[hybrid DFT (HSE06)] trigonal thallium manganese indium fluoride TlMnInF6 (P-31c, no. 163): largest sphere-integrated Mn moment magnitude = 4.29 μB
[hybrid DFT (HSE06)] tetragonal magnesium cadmium zinc oxide MgCd2Zn2O5 (I-4m2, no. 119), neutral lithium interstitial defect (Li(i)), 50 atoms per supercell, pure elements as reference (remark: doubtful: it includes the strain energy of another functional's geometry): formation energy E_f = -1.03 eV
[WC] orthorhombic intermetallic TiNbPd4 (Cmmm, no. 65): near-Fermi-level density of states (DOS, window half-width ≈ 0.4 eV) = 0.562 states/eV per atom
[DFT (r2SCAN)] monoclinic intermetallic Ba8AgSn2 (C2/m, no. 12): Ba 5p electron count per atom (filled states) = 6.0, mean energy of the filled barium 5p states measured from the Fermi level = -14.61 eV, Ag 4d electron count per atom (filled states) = 9.9, mean energy of the filled silver 4d states measured from the Fermi level = -4.65 eV, Sn 5s electron count per atom (filled states) = 1.8, mean energy of the filled tin 5s states measured from the Fermi level = -6.72 eV
[DFT (r2SCAN)] orthorhombic InP4N7 (Pmn21, no. 31): RMS atomic displacement (In, a axis, 298 K) = 0.102 angstrom, rms vibrational amplitude of In in the b direction at 298 K = 0.148 angstrom, rms displacement of In along c at 298 K = 0.127 angstrom, RMS atomic displacement (P, a axis, 298 K) = 0.054 angstrom, rms vibrational amplitude of P in the b direction at 298 K = 0.055 angstrom, rms displacement of P along c at 298 K = 0.053 angstrom
[DFT (r2SCAN)] (211) chalcopyrite silver gallium telluride surface: surface energy per unit area = 0.37 J/m^2
[hybrid DFT (HSE06)] cubic cesium silver vanadium sulfide CsAg3VS4 (P-43m, no. 215): computed band gap = 1.61 eV
[DFT (r2SCAN)] Mo2OsB2 (Pnnm): shear modulus of elasticity = 169 GPa, Young's modulus = 435 GPa, ν = 0.29, crystal density = 12.1 g/cc, bulk modulus = 339 GPa, universal anisotropy index (5G_V/GR + KV/KR − 6) = 0.44
[DFT (r2SCAN)] orthorhombic Hf2N2Se (Immm, no. 71): V/N = 17.3 A^3/atom
[DFT (r2SCAN)] tetragonal intermetallic WMo2Al (P42/mmc, no. 131): bulk modulus B = 247 GPa
[DFT (r2SCAN)] orthorhombic intermetallic Ba3Ca2Au3 (Cmcm, no. 63): principal EFG component Vzz at the Ca site = 1.10 ×10²¹ V/m², asymmetry parameter of the electric field gradient at Ca = 0.27, magnitude of the Ca quadrupole coupling constant = 1.08 MHz, Ca NQR frequency ν_NQR (highest line) = 0.231 MHz
[HSE06 + spin-orbit coupling] orthorhombic InCuTeS (I212121, no. 24), valence-band holes: highest power factor normalised by the relaxation time at 300 K = 8.5 ×10¹⁰ W/(m K² s), highest power factor normalised by the relaxation time at 600 K = 31 ×10¹⁰ W/(m K² s), highest power factor normalised by the relaxation time at 900 K = 55 ×10¹⁰ W/(m K² s)